{"compound": "VNi12Sb3", "space_group": "P4/mmm", "method": "r2SCAN", "total magnetic moment per atom [μB/atom]": 0.10}
{"compound": "tetragonal Mg₁₂In₃Ga", "space_group": "P4/mmm", "method": "r2SCAN", "density of states at the Fermi energy [per eV per atom]": 0.38}
{"compound": "Cs2BeHfS4", "space_group": "Fddd", "method": "r2SCAN+rVV10", "heat of formation [eV/atom]": -1.56}
{"compound": "hexagonal Zr₃Pt₂CuAl₃", "space_group": "P-62m", "method": "r2SCAN", "Im ε_inter at ħω = 3 eV": 12, "Im ε_inter at ħω = 5 eV": 11}
{"compound": "BaIr4In12", "space_group": "Im-3m", "method": "r2SCAN", "bulk elastic modulus [GPa]": 64}
{"compound": "monoclinic ScZr₂Zn", "space_group": "Cm", "method": "r2SCAN", "atomic volume [A^3/atom]": 21.0}
{"compound": "trigonal LaYCu₂Si₂", "space_group": "P-3m1", "method": "HSE06", "theoretical VBM–CBM gap [eV]": 0.00}
{"compound": "monoclinic strontium gallate", "space_group": "P2₁/c", "system": "gallium self-interstitial, at the defect's most favorable μ limit", "method": "r2SCAN with HSE06 band edges", "remark": "further charges may be stable", "E_form (EF at midgap) [eV]": -0.23}